Simulation summary

1. FeIn3O5(OH)2 in R3m: r2SCAN+rVV10 cell volume V (hexagonal axes, 39 atoms) 435.6 Å³
2. RbPtFeF5 in Imma: PBE+U conventional cell volume (32 atoms) 540.2 Å³
3. TiRuTeO7 in P21: r2SCAN+rVV10 unit-cell volume (40 atoms) 430.8 Å³
4. SnSiO4 in Cmmm: LDA+U volume of the conventional unit cell 118.2 Å³, number of atoms in the cell 12, volume per atom 9.850 Å³
5. GaAl2P3 in P3m1: r2SCAN unit cell volume (Z = 1) 122.4 Å³
6. scandium indium nitride Sc4InN5 in Immm: PET-MAD-S 1.6 (machine-learned potential) unit cell volume 231.1 Å³, number of atoms in the cell 20
7. indium aluminum arsenide InAlAs2 in R3m: SevenNet-l3i5 (machine-learned potential) cell volume (hexagonal axes) 318.8 Å³, number of formula units Z 3
8. V3SiGe5 in C2: r2SCAN conventional cell volume 253.6 Å³, number of atoms in the cell 18, volume per atom 14.09 Å³
9. SrLa2Ga3 intermetallic in P4/mmm: HSE06 conventional cell volume 166.7 Å³, number of atoms in the cell 6
10. nickel chromium gallium oxide Ni2CrGa3O8 in P1: PBE+U conventional cell volume 302.7 Å³, number of formula units Z 2, volume per atom 10.81 Å³
11. lanthanum rhodium sulfide La3RhS2 in I4/mmm: PET-OMat-S (machine-learned potential) unit-cell volume 310.9 Å³, number of formula units Z 2, volume per atom 25.90 Å³
12. Cd4S3Se in Pm: PBE volume of the conventional unit cell 212.2 Å³, number of formula units Z 1
13. titanium copper gallium nitride Ti4CuGaN2 in P-6m2: r2SCAN+D3(BJ)-ATM+SOC unit cell volume 100.1 Å³, number of formula units Z 1
14. lithium tantalum osmium oxide Li2TaOsO6 in R3: PET-OMat-S (machine-learned potential) cell volume V (hexagonal axes) 317.9 Å³, number of formula units Z 3
15. scandium mercury aluminum carbide Sc6HgAlC2 in P4/mmm: PBEsol cell volume V 178.9 Å³, number of atoms in the cell 10
16. CuAu-ordered GaAlAs2 in P-4m2: HSE06 cell volume 91.72 Å³, number of formula units Z 1